First-principles data

L12-ordered Fe$_{3}$Pt / vdW-DF-cx / net magnetic moment: 8.50 μB/formula unit
WPaFe$_{2}$O$_{8}$ (I$\bar{4}$m2) / r²SCAN+U / net magnetic moment: 0.00 μB/formula unit
WCrSr$_{2}$O$_{6}$ (P2$_{1}$/c) / r²SCAN+U / net magnetic moment: 2.0 μB/formula unit
Rh2In9 (P21/c) / r²SCAN / net magnetic moment: 0.00 μB/formula unit
Ga$_{3}$EuLaO$_{7}$ (Cmm2) / r²SCAN / net magnetic moment: 6.95 μB/formula unit
Am$_{2}$O$_{2}$Cl (P$\bar{3}$m1) / r²SCAN / net magnetic moment: 13.0 μB/formula unit
Co$_{4}$TiGe$_{3}$ (I4/mmm) / AM05 (remark: another spin order may be lower) / net magnetic moment: 2.26 μB/formula unit
Re$_{2}$ScSiC (Cmcm) / r²SCAN / net magnetic moment: 0.00 μB/formula unit
kesterite ZnAg$_{2}$SiSe$_{4}$ / r²SCAN / net magnetic moment: 0.00 μB/formula unit
TlAsO2 (Cc) / vdW-DF-cx / net magnetic moment: 0.00 μB/formula unit
Be$_{4}$Ni$_{5}$Mg (P4/mmm) / r²SCAN / net magnetic moment: 0.00 μB/formula unit
RuTiSrBaO$_{6}$ (P4mm) / LAK (remark: doubtful; another spin order may be lower) / net magnetic moment: 2.01 μB/formula unit
Ti$_{3}$W$_{4}$ZrSi$_{8}$ (Pm) / GGA-PBE / net magnetic moment: 0.13 μB/formula unit
Pt3Ni (P4/mmm) / LDA+SOC / net magnetic moment: 0.10 μB/formula unit
Pd$_{8}$NiBi$_{4}$Te$_{6}$ (P3m1) / r²SCAN / net magnetic moment: 0.00 μB/formula unit
PtSn$_{2}$VS$_{8}$ (P2/m) / SCAN+rVV10 (remark: another spin order may be lower) / net magnetic moment: 1.01 μB/formula unit
AgBAs$_{2}$S$_{5}$ (P2) / r²SCAN / net magnetic moment: 0.00 μB/formula unit
β-CuBr / r²SCAN+rVV10 / net magnetic moment: 0.00 μB/formula unit
AlCo$_{2}$Hf$_{2}$ (Immm) / r²SCAN / net magnetic moment: 0.00 μB/formula unit
Sn$_{3}$Nb$_{3}$Zr$_{2}$ (I4/m) / r²SCAN / net magnetic moment: 0.00 μB/formula unit
In$_{2}$Ti$_{3}$ (R$\bar{3}$m) / GGA-PBEsol (remark: other calculations of this phase find no net moment) / net magnetic moment: 1.25 μB/formula unit
CuGd$_{2}$O$_{4}$ (P2$_{1}$/c) / r²SCAN / net magnetic moment: 0.00 μB/formula unit
Al$_{2}$FeSn$_{4}$O (P$\bar{3}$m1) / GGA-PBEsol (remark: another spin order may be lower) / net magnetic moment: 1.91 μB/formula unit
RhZnSr$_{2}$O$_{5}$ (Cmc2$_{1}$) / r²SCAN / net magnetic moment: 1.00 μB/formula unit
Sb$_{2}$Te$_{3}$ (Pnma) / r²SCAN+rVV10 / net magnetic moment: 0.00 μB/formula unit
LaY(BF4)6 (R-3) / r²SCAN / net magnetic moment: 0.00 μB/formula unit
HoClF$_{2}$ (P4$_{2}$/mnm) / r²SCAN+rVV10 (remark: 4f moments left out) / net magnetic moment: 0.00 μB/formula unit
MgFe2SbO6 (P1) / r²SCAN+U / net magnetic moment: 1.0 μB/formula unit
Mo2O4(P2O7) (Pnma) / r²SCAN+U / net magnetic moment: 0.00 μB/formula unit
NaN$_{3}$ (Immm) / HSE / net magnetic moment: 0.00 μB/formula unit
UCu2 (Cmcm) / HSE (remark: another spin order may be lower) / net magnetic moment: 3.43 μB/formula unit
Cs2Li2P2Se6 (P21/c) / r²SCAN / net magnetic moment: 0.00 μB/formula unit